Calculated properties

* HfCoAs2 (space group P4/nmm, #129): r²SCAN magnitude of C_Q(Co) 5.70 MHz, highest nuclear quadrupole resonance frequency of cobalt 1.22 MHz
* TiGe2(010) [Fddd] on top of Si2N2O(010) [Cmc2_1]: r²SCAN+rVV10 (remark: this method failed a lab check: work of separation) interface separation energy 1.84 J/m2
* AgGa2BiTe2 (space group I-4m2): PBEsol lowest Γ-point phonon frequency excluding acoustic modes (imaginary reported as negative) 29.93 cm^-1
* AuAg3 (space group I4/mmm), -3% biaxial strain in the (001) plane: LDA DOS within ~0.2 eV of E_F 0.261 states/eV per atom, mean Fermi velocity ⟨v_F⟩ 12.91 10⁵ m/s
* BaSr2Mg2 (space group P4/mbm): r²SCAN free-carrier plasma frequency 3.01 eV, root-mean-square Fermi velocity 4.23 ×10⁵ m/s, ρ_0λ product 24.5 ×10⁻¹⁶ Ω m², ω_p,min 2.76 eV, max. plasma freq. 3.44 eV, resistivity scaling figure of merit ρλ for the best axis 20.6 ×10⁻¹⁶ Ω m²
* Li2RhGa (space group F-43m): r²SCAN average QTAIM charge of Li 0.84 e, average QTAIM charge of Rh -1.45 e, average QTAIM charge of Ga -0.23 e
* NiPdSi2(011) slab (space group P2_1/m, #11), top layer 2 Si, then NiPd: r²SCAN vertical relaxation of surface silicon (negative towards the centre of the slab) -0.18 angstrom
* alpha-lithium iron(II) phosphate: BLYP E_form -2.0 eV/atom; vs observed: formation enthalpy = -1616 kJ/mol, or -2.393 eV/atom (triphylite, 298 K)
* double perovskite Cs2AgAsCl6: r²SCAN+rVV10 shifted to the HSE06 gap long-wavelength refractive index 2.16, high-frequency dielectric constant 4.67, refractive index at 589 nm 2.33, lowest photon energy with direct absorption coefficient α_dir ≥ 1 μm⁻¹ 3.23 eV, theoretical blueshift of the absorption onset from the bandgap 1.18 eV, lowest photon energy with direct absorption coefficient α_dir ≥ 10 μm⁻¹ 3.23 eV
* K2LiBO3 (space group C2): r²SCAN maximum longitudinal piezoelectric stress coefficient 0.07 C/m2, highest longitudinal piezoelectric charge constant d 2.3 pC/N, maximum shear piezoelectric charge constant 12.6 pC/N, magnitude of the hydrostatic piezoelectric coefficient d_h 1.1 pC/N, maximum g_33 over all directions 28.7 mV m/N, largest electromechanical coupling k_t² 0.1 %
* Mg3Al14O24 (space group Cm): r²SCAN powder SHG coefficient 0.08 pm/V, max. d_SHG (all polarizations parallel) 0.13 pm/V, Miller coefficient 0.012 pm/V
* BaSrF4 (space group P4/nmm, #129), 2 + 2 superlattice: revM06 theoretical band gap 10.3 eV